Calculated properties

WC run on MgZn₂As₂ (P-3m1, No. 164), in the MgZn₂P₂ lattice (remark: doubtful: the gap is so narrow that the bands may be crossed or inverted) finished: calculated energy gap = 0.1 eV
DD-r2SCANH run on Ba₂SnPbO₆ (C2/m, No. 12), +1% axial strain in the [100] direction finished: calculated energy gap = 1.9 eV